DFT results

MS-B86bl predicts that CrRu₆Pd₂ (Immm, No. 71) (remark: doubtful: it includes the strain energy of another functional's geometry) has a mixing energy relative to CrRu₈ and CrPd₈ in the I4/mmm structure of 46.37 meV/atom.